| Formula | Space group | Method | Result |
|---|---|---|---|
| TiCrSi$_{3}$C$_{5}$ | No. 156 | PET-OMat-S (machine-learned potential) | unit cell volume 112.3 Å³; number of atoms in the cell 10 |
| Hf3Nb2O10 | I4/mmm | MACE-MPA-0 (machine-learned potential) | conventional cell volume 323.8 Å³; number of formula units Z 2 |
| WMoBaO$_{6}$ | No. 163 | SevenNet-l3i5 (machine-learned potential) | volume of the unit cell 292.2 Å³; number of formula units Z 2; volume per atom 16.24 Å³ |
| Hg$_{2}$BaAs$_{2}$ | No. 139 | r²SCAN | unit-cell volume (Z = 2) 267.1 Å³ |
| Sn$_{3}$S$_{2}$Se$_{2}$Te$_{2}$ | No. 156 | rev-vdW-DF2 | volume of the unit cell 242.6 Å³; number of atoms in the cell 9; volume per atom 26.96 Å³ |
| Al$_{2}$O$_{2}$Se | No. 139 | LDA | conventional cell volume 120.2 Å³; number of formula units Z 2 |
| calcite-type vanadium borate | - | PBE | unit cell volume (hexagonal axes) 273.0 Å³; number of atoms in the cell 30 |
| Bi$_{2}$Tl$_{3}$O$_{4}$I$_{3}$ | No. 123 | r2SCAN+rVV10 | unit cell volume 285.2 Å³; number of atoms in the cell 12 |
| La2GaSe | R-3m | SOGGA | unit cell volume (hexagonal axes) 339.2 Å³; number of formula units Z 3 |
| HfV2O4 | I41/amd | PBEsol | volume of the unit cell (28 atoms) 278.6 Å³; volume per atom 9.951 Å³ |
| L21 AlRu$_{2}$Ti | - | MACE-MPA-0 (machine-learned potential) | volume of the conventional unit cell (Z = 4) 228.0 Å³ |
| FeCo | No. 221 | PBE | conventional cell volume (Z = 1) 23.03 Å³ |
| rubidium tetrabromoaurate (RbAuBr$_{4}$) | No. 15 | r2SCAN+rVV10 | unit cell volume (24 atoms) 782.4 Å³ |
| LaYNi4Ga2 | P-6m2 | PBEsol | cell volume 134.0 Å³; number of atoms in the cell 8 |
| Hf2ZrTiO8 | P-42m | PBE | volume of the unit cell 131.7 Å³; number of atoms in the cell 12 |
| Al2AsSb | P3m1 | PET-OMat-S (machine-learned potential) | cell volume 107.1 Å³; number of atoms in the cell 4 |
| W$_{5}$V$_{5}$Si$_{6}$ | No. 8 | r²SCAN | unit cell volume 437.8 Å³; number of atoms in the cell 32 |
| Zr$_{9}$O$_{10}$ | No. 8 | r²SCAN | unit cell volume 474.6 Å³; number of formula units Z 2 |
| La4AuAg2Ga | R-3m | r²SCAN | cell volume (hexagonal axes, Z = 3) 653.7 Å³; volume per atom 27.24 Å³ |
| NiMo$_{5}$Ge$_{2}$ | No. 140 | PBEsol | unit cell volume 457.6 Å³; number of atoms in the cell 32; volume per atom 14.30 Å³ |
| tetragonal triuranium silicide | - | HSE06 | cell volume V (16 atoms) 297.3 Å³; volume per atom 18.58 Å³ |
| Mg2SeTe | P3m1 | PBEsol | unit cell volume 118.3 Å³; number of formula units Z 1 |
| Li14Mn2O9 | P-3 | r²SCAN | volume of the unit cell 232.0 Å³; number of atoms in the cell 25 |
| WMoRu2Co4 | Amm2 | PBEsol | unit cell volume 192.5 Å³; number of atoms in the cell 16; volume per atom 12.03 Å³ |
| strontium hexaboride (SrB$_{6}$) | No. 221 | r2SCAN+rVV10 | volume of the conventional unit cell 73.22 Å³; number of formula units Z 1 |
| MoTaAsP | No. 44 | PET-OMAD-S (machine-learned potential) | cell volume V (Z = 2) 124.7 Å³ |
| orthorhombic silicon diarsenide | - | r2SCAN+rVV10 | cell volume V (Z = 8) 558.5 Å³ |
| OsFeCa$_{2}$O$_{6}$ | No. 11 | r²SCAN | cell volume (Z = 2) 227.2 Å³ |
| VTaO$_{5}$ | No. 6 | PBE | volume of the conventional unit cell 90.30 Å³; number of atoms in the cell 7 |
| InAcI | No. 164 | vdW-DF-cx | conventional cell volume 229.4 Å³; number of atoms in the cell 6 |
| NdSeCl | P-62m | PBE | unit cell volume 219.2 Å³; number of atoms in the cell 9; volume per atom 24.35 Å³ |
| rock-salt PbSe | Fm-3m | r²SCAN | cell volume V 235.8 Å³; number of atoms in the cell 8; volume per atom 29.47 Å³ |